[r²SCAN] HfPdTi [P4/mmm, tetragonal]: density of states at the Fermi level = 0.64 per eV per atom